First-principles data

PET-OMAD-S (machine-learned potential) predicts that cubic boron phosphide has a cell volume V of 92.30 Å³, a number of formula units Z of 4 and a volume per atom of 11.54 Å³.